Computed values

| formula | symmetry | functional | σ<sub>abs</sub>/V for a small spherical nanoparticle in water at λ = 400–700 nm [μm²/μm³] | σ<sub>abs</sub>/V for a small spherical nanoparticle in water at λ = 700–1350 nm [μm²/μm³] |
|---|---|---|---|---|
| Ba-Ca-Zn compound BaCa<sub>2</sub>Zn<sub>4</sub> | Immm, no. 71 | r2SCAN | 38 | 5.6 |